Computed values

r²SCAN run on Y6Sc2Ag (P42/mnm) finished: density of states at the Fermi energy = 1.12 per eV per atom
r²SCAN+rVV10 with HSE06 band edges run on 1L-GaS/1L-TiNBr (remark: this method failed a lab check: barrier for holes) finished: valence band offset ΔE_v (positive if lower in GaS) = -0.135 eV
HSE06 run on CaMn2NP(100) (No. 63), 3.6 Å slab finished: net magnetization = 2.00 μ_B/atom
r²SCAN run on Sr8Bi4H2O (I4/mmm) finished: formation energy per atom = -1.33 eV atom⁻¹
HSE06 + SOC run on Ag2CdGeS4 (Pmn21), holes finished: highest power factor normalised by the relaxation time at 300 K with a Seebeck coefficient of magnitude no less than 100 microvolts per K = 7.6 ×10¹⁰ W/(m K² s)
r²SCAN run on LaYPd5Ge2 (No. 123) finished: intensity reflection coefficient at 450 nm = 47 %, intensity reflection coefficient at 550 nm = 61 %, intensity reflection coefficient at 633 nm = 60 %, intensity reflection coefficient at 650 nm = 60 %
r²SCAN run on DyRu4B4 (No. 142) finished: ruthenium electric field gradient (V_zz) = -5.67 ×10²¹ V/m², (V_xx − V_yy)/V_zz at the Ru site = 0.87, magnitude of the Ru quadrupole coupling constant = 63.1 MHz, position of the highest-frequency peak in the ruthenium NQR spectrum = 17.0 MHz, boron electric field gradient (V_zz) = 0.42 ×10²¹ V/m², (V_xx − V_yy)/V_zz at the B site = 0.80
r²SCAN run on Mg2Au4GaSn (R-3m) finished: Re(ε) at 633 nm = -27, absorptive part ε_2 of the complex permittivity for 633 nm light = 28
r²SCAN+rVV10 with HSE06 band edges run on 1L-MoSe2/1L-SnS2 finished: conduction band offset ΔE_c (positive if lower in SnS2) = 1.06 eV
r²SCAN + SOC run on LiAlB14 (No. 74) finished: intrinsic S_aa(900 K) = -555 uV/K, thermopower S (undoped, b direction, 900 K) = -255 uV/K, intrinsic Seebeck coefficient along the c axis at 900 K = -124 uV/K
r²SCAN run on Ti4MoN4 (No. 87) finished: absorption cross section per unit volume of a small sphere in water from 400 to 700 nm = 15 μm²/μm³, absorption cross section per unit volume of a small sphere in water from 700 to 1350 nm = 3.7 μm²/μm³
r²SCAN run on Hf2ZrN4 (No. 63), evaluated at temperature T = 600 K finished: frequency at which the normalised accumulated lattice thermal conductivity for 100 nm crystallites reaches 50% = 120 cm⁻¹, frequency at which the normalised accumulated lattice thermal conductivity for 100 nm crystallites reaches 90% = 285 cm⁻¹
LDA run on Tl4PbTe3 (I4/mcm) finished: formation energy per atom = -0.27 eV atom⁻¹
r²SCAN run on InP, Be–N defect pair (Be_In–N_P) finished: lowest energy found relative to the nearest-neighbour configuration for defects 4.9 Å apart in charge state -1 = -0.13 eV
r²SCAN+rVV10 run on Rb2CuTaSe4 (No. 70) finished: specific heat at constant volume at 298 K = 0.262 kJ/(kg K)
HSE06 run on KDyS2 (No. 166), interstitial Dy (remark: 4f levels left out) finished: transition level ε(2+/+) measured from the VBM = 2.67 eV, transition level ε(2+/+) measured down from the CBM = 0.54 eV
r²SCAN run on MnPt5Zn2 (No. 139) finished: Mn spin moment magnitude (with SOC) = 4.15 μ_B, Pt spin moment magnitude (with SOC) = 0.09 μ_B
r²SCAN run on Ti6AlSi (P-6m2), (10-11) surface, ending in TiSi over TiAl finished: vacuum work function = 3.89 eV
SevenNet-0 (machine-learned potential) run on Hg2ZnSe2Te (No. 119) finished: formation energy per atom = -0.35 eV atom⁻¹
r²SCAN run on AgGa7 (No. 225) finished: interband contribution to ε_2 at 3 eV = 5.6, interband contribution to ε_2 at 5 eV = 1.6
r²SCAN run on GdPt4In (F-43m), (110) surface, ending in 2 Pt over GdPt2In finished: vacuum work function = 4.38 eV
r²SCAN run on YCuS2 (Pnma), self-trapped hole (remark: no self-trapped carrier was found) finished: energy gain upon self-trapping = 0.00 eV
MS-B86bl run on SnHf3CGe3 (No. 156) finished: volume = 24.7 Å^3/atom
r²SCAN run on PdAgZn6 (P-6m2) finished: incompressibility = 116 GPa